[r²SCAN] BiZn12 (I4/mmm, tetragonal): plasma frequency = 6.81 eV, RMS Fermi velocity = 9.56 ×10⁵ m/s, resistivity–mean free path product (ρλ) = 10.9 ×10⁻¹⁶ Ω m², smallest principal plasma frequency = 6.68 eV, maximum plasma energy ħω_p = 7.06 eV, ρλ product along the best axis = 10.8 ×10⁻¹⁶ Ω m²
[r²SCAN] Mn2YbGe2 (I4/mmm, tetragonal): plasma frequency = 1.69 eV, RMS Fermi velocity = 2.10 ×10⁵ m/s, resistivity–mean free path product (ρλ) = 37.8 ×10⁻¹⁶ Ω m², smallest principal plasma frequency = 1.59 eV, maximum plasma energy ħω_p = 1.74 eV, ρλ product along the best axis = 35.8 ×10⁻¹⁶ Ω m²
[r²SCAN] Ir4WMg3 (P4/mmm, tetragonal), 193Ir Mössbauer parameters: isomer shift (IS) at the Ir site relative to Ir metal = 0.18 mm/s
[PET-MAD-S 1.6 (machine-learned potential)] ZnHg4SSe4 (Imm2): volume per atom = 27.5 Å3/atom
[r²SCAN] Rh2CaAs2 (I4/mmm, tetragonal): absorption cross section per particle volume (C_abs/V) for a small sphere immersed in water, 400 to 700 nm = 20 μm²/μm³, absorption cross section per particle volume (C_abs/V) for a small sphere immersed in water, 700 to 1350 nm = 5.9 μm²/μm³
[r2SCAN+rVV10] CsSnSe2S (P-1) (remark: without LO-TO splitting): ω_max(Γ) = 352 cm^-1
[HSE] β-Ga2O3, complex formed by calcium incorporated on the gallium sublattice and a gallium vacancy (remark: Ca_Ga–v_Ga(-3) may not be converged; Ca_Ga–v_Ga can rearrange into a lower defect): (-/3-) defect level above the top of the valence band = 2.46 eV, (-/3-) defect level below the bottom of the conduction band = 1.73 eV
[r2SCAN with spin–orbit coupling] MnCuTe4 (P2/m, monoclinic): m_L(Mn) with the spin axis along [1 0 0.72] = 0.054 μB
[r2SCAN+D3(BJ)-ATM] Ca2SiAl (Cmcm): volume per atom = 22.9 Å3/atom
[r²SCAN] CsCl-type PdZr (remark: elastically unstable): density ρ = 8.82 g/cm^3
[r²SCAN] LuSc3CS3 (Amm2): volume per atom = 17.1 Å3/atom
[r²SCAN] alpha-Al2Ca3N4: stiffness coefficient c44 = 79.7 GPa, stiffness coefficient c55 = 87.1 GPa, stiffness coefficient c66 = 81.3 GPa, stiffness coefficient c15 = 7.9 GPa, stiffness coefficient c25 = -18.1 GPa, stiffness coefficient c35 = 3.1 GPa
[r2SCAN+U+rVV10] MnSeO4·5H2O (P-1), (011) surface, ending in O (out of OH) over half a plane of H, H (out of OH) and H, from the bulk band edges: VBM depth below vacuum = 6.07 eV
[HSE] Al2Ca2O5 (Ima2, orthorhombic): calculated energy gap = 5.30 eV
[r²SCAN] ordered ScTe0.5Se0.5 (R3m, rhombohedral): density of states at the Fermi level with spin-orbit coupling = 0.12 per eV per atom
[r2SCAN+rVV10] Pb2K2Te2Se (C2/m, monoclinic): hull distance = 94 meV atom⁻¹, cohesive energy of the solid = 3.02 eV per atom, density ρ = 5.02 g/cm^3, energy of formation including the spin-orbit interaction = -0.728 eV per atom
[r2SCAN+rVV10] Sc2MgSiSe6 (P-1, triclinic): density ρ = 4.18 g/cm^3, cohesive energy of the solid = 4.56 eV per atom
[HSE06 with spin–orbit coupling] ULi4O5 (I4/m, tetragonal), hole-type charge carriers: S (900 K, doping 1e+18 cm⁻³) = 826 μV/K, S (900 K, doping 1e+19 cm⁻³) = 628 μV/K, S (900 K, doping 1e+20 cm⁻³) = 430 μV/K, S (900 K, doping 1e+21 cm⁻³) = 236 μV/K
[r²SCAN] Ba2LaBiO6 (C2/m) (remark: without LO-TO splitting): ω_max(Γ) = 647 cm^-1
[HSE] Tc2N (P63/mmc, hexagonal): calculated energy gap = 0.00 eV
[r²SCAN] Cu9LaSi4 (I4/mcm, tetragonal): Si 3p orbital occupancy per atom = 3.3, barycentre of the filled part of the Si 3p band referenced to the Fermi energy = -4.37 eV
[r2SCAN+rVV10] RbDyS2(10-14) [R-3m] covered by C(0001) [P63/mmc]: shortest interatomic distance across the interface = 3.44 Å, interface dipole potential = -0.19 eV
[r²SCAN] GaZn2Co (Pmmn, orthorhombic): nearest-neighbour Co–Ga distance = 2.48 Å, d_NN(Zn–Zn) = 2.53 Å
[HSE06, with r2SCAN's spin-orbit correction and a shift set by hand] CdIn2GeN4 (I-42m), wavelength: 850, thickness: 600, diameter: 5, bias: 1.2, gap: HSE06, bands: hse06, shift: 0.15 (remark: with an input set by hand): calculated band gap energy E_g of the photodiode material = 1.31 eV